Simulation summary

| compound | symmetry | functional | result |
|---|---|---|---|
| monoclinic LiSr$_2$ScB$_4$O$_{10}$ | P2$_1$/c, #14 | r2SCAN meta-GGA | average Bader charge of Li 0.91 e; average Bader charge of Sr 1.67 e; average Bader charge of Sc 2.17 e; average Bader charge of B 2.41 e; average Bader charge of O -1.61 e |
| orthorhombic CoNi$_5$Ir$_2$ | Pbam, #55 | r2SCAN meta-GGA | average Bader charge of Co 0.42 e; average Bader charge of Ni 0.16 e; average Bader charge of Ir -0.60 e |
| K2U3Te4O18 | P-1 | r2SCAN meta-GGA | average Bader charge of K 0.89 e; average Bader charge of U 3.06 e; average Bader charge of Te 2.43 e; average Bader charge of O -1.15 e |
| hexagonal RbZn$_3$F$_9$ | P6/mmm, #191 | r2SCAN meta-GGA | average Bader charge of Rb 0.94 e; average Bader charge of Zn 1.71 e; average Bader charge of F -0.68 e |
| Na2TeCl5 | Cmcm | r2SCAN+rVV10 | average Bader charge of Na 0.89 e; average Bader charge of Te 1.40 e; average Bader charge of Cl -0.64 e |
| monoclinic Y$_2$Pd$_3$Ge$_2$ | C2/m, #12 | r2SCAN meta-GGA | average Bader charge of Y 1.70 e; average Bader charge of Pd -0.78 e; average Bader charge of Ge -0.54 e |
| NaAgThBr6 | P42nm | r2SCAN+rVV10 | average Bader charge of Na 0.87 e; average Bader charge of Ag 0.57 e; average Bader charge of Th 2.47 e; average Bader charge of Br -0.65 e |
| orthorhombic Mn$_3$SiN | Cmcm, #63 | r2SCAN meta-GGA | average Bader charge of Mn 0.75 e; average Bader charge of Si -0.71 e; average Bader charge of N -1.55 e |
| trigonal Ra$_3$CdNb$_2$O$_9$ | P$\bar{3}$m1, #164 | r2SCAN meta-GGA | average Bader charge of Ra 1.64 e; average Bader charge of Cd 1.33 e; average Bader charge of Nb 2.80 e; average Bader charge of O -1.32 e |
| monoclinic TiNb$_3$O$_2$Cl$_7$ | C2/c, #15 | r2SCAN+U | average Bader charge of Ti 1.99 e; average Bader charge of Nb 1.60 e; average Bader charge of O -1.21 e; average Bader charge of Cl -0.62 e |
| orthorhombic Co$_4$NiPt$_3$ | Immm, #71 | r2SCAN meta-GGA | average Bader charge of Co 0.38 e; average Bader charge of Ni 0.36 e; average Bader charge of Pt -0.63 e |
| monoclinic Sc$_3$Co$_2$ | C2/m, #12 | r2SCAN meta-GGA | average Bader charge of Sc 1.28 e; average Bader charge of Co -1.93 e |
| orthorhombic Sc$_3$O$_2$F$_5$ | Pnma, #62 | r2SCAN meta-GGA | average Bader charge of Sc 2.19 e; average Bader charge of O -1.32 e; average Bader charge of F -0.79 e |
| TiIrGa5 | P4/mmm | r2SCAN meta-GGA | average Bader charge of Ti 1.24 e; average Bader charge of Ir -1.42 e; average Bader charge of Ga 0.04 e |
| hexagonal Ti$_8$C$_3$N | P6$_3$mc, #186 | r2SCAN meta-GGA | average Bader charge of Ti 1.08 e; average Bader charge of C -2.19 e; average Bader charge of N -2.06 e |
| triclinic In$_2$TaF$_8$ | P$\bar{1}$, #2 | r2SCAN+rVV10 | average Bader charge of In 1.28 e; average Bader charge of Ta 3.28 e; average Bader charge of F -0.73 e |
| tetragonal Mn$_5$B$_2$As | I4/mcm, #140 | r2SCAN meta-GGA | average Bader charge of Mn 0.56 e; average Bader charge of B -0.87 e; average Bader charge of As -1.06 e |
| cubic YAg$_4$Au | F$\bar{4}$3m, #216 | r2SCAN meta-GGA | average Bader charge of Y 1.79 e; average Bader charge of Ag -0.25 e; average Bader charge of Au -0.77 e |
| Sr2Pd4Ga3Sb | P-4m2 | r2SCAN meta-GGA | average Bader charge of Sr 1.42 e; average Bader charge of Pd -0.85 e; average Bader charge of Ga 0.21 e; average Bader charge of Sb -0.08 e |
| tetragonal La$_2$Pd$_3$AuAs$_4$ | P$\bar{4}$m2, #115 | r2SCAN meta-GGA | average Bader charge of La 1.66 e; average Bader charge of Pd -0.43 e; average Bader charge of Au -0.51 e; average Bader charge of As -0.38 e |
| triclinic Co$_2$As$_2$O$_7$ | P$\bar{1}$, #2 | r2SCAN+U | average Bader charge of Co 1.49 e; average Bader charge of As 2.86 e; average Bader charge of O -1.24 e |
| tetragonal Sr$_{12}$Al$_{14}$O$_{33}$ | I$\bar{4}$, #82 | r2SCAN meta-GGA | average Bader charge of Sr 1.62 e; average Bader charge of Al 2.56 e; average Bader charge of O -1.67 e |
| orthorhombic LiNdGe$_2$ | Pnma, #62 | r2SCAN meta-GGA | average Bader charge of Li 0.85 e; average Bader charge of Nd 1.46 e; average Bader charge of Ge -1.15 e |
| monoclinic Cs$_3$Sc$_2$CrTe$_6$ | C2/m, #12 | r2SCAN+rVV10 | average Bader charge of Cs 0.74 e; average Bader charge of Sc 1.72 e; average Bader charge of Cr 1.09 e; average Bader charge of Te -1.12 e |
| tetragonal Er$_5$Ir$_4$Si$_{10}$ | P4/mbm, #127 | r2SCAN meta-GGA | average Bader charge of Er 1.63 e; average Bader charge of Ir -2.13 e; average Bader charge of Si 0.04 e |
| monoclinic HfCrZn$_{11}$ | C2/m, #12 | r2SCAN meta-GGA | average Bader charge of Hf 1.46 e; average Bader charge of Cr 0.43 e; average Bader charge of Zn -0.17 e |
| monoclinic Pd$_4$GaBi$_5$ | C2/m, #12 | r2SCAN meta-GGA | average Bader charge of Pd -0.52 e; average Bader charge of Ga 0.53 e; average Bader charge of Bi 0.31 e |
| monoclinic Zn$_4$MnS$_5$ | Cm, #8 | r2SCAN meta-GGA | average Bader charge of Zn 0.96 e; average Bader charge of Mn 1.22 e; average Bader charge of S -1.02 e |
| monoclinic Cs$_2$Hg(CO$_3$)$_2$ | C2/m, #12 | r2SCAN meta-GGA | average Bader charge of Cs 0.90 e; average Bader charge of Hg 1.11 e; average Bader charge of C 2.31 e; average Bader charge of O -1.26 e |
| CaCO$_3$-IIIb | P$\bar{1}$, #2 | r2SCAN meta-GGA | average Bader charge of Ca 1.67 e; average Bader charge of C 2.37 e; average Bader charge of O -1.34 e |
| monoclinic Li$_2$VO$_2$F$_2$ | Cm, #8 | r2SCAN+U | average Bader charge of Li 0.91 e; average Bader charge of V 2.17 e; average Bader charge of O -1.14 e; average Bader charge of F -0.85 e |
| tetragonal Sc$_4$MgCu | P4/mmm, #123 | r2SCAN meta-GGA | average Bader charge of Mg -0.72 e; average Bader charge of Cu -1.77 e |